Simulation summary

r2SCAN meta-GGA gives Nb$_{3}$PdAu in I4mm, tetragonal a colour parameter L* of 81, a CIELAB a* of -2, a b* of 1 and a CIELAB chroma C* of 2.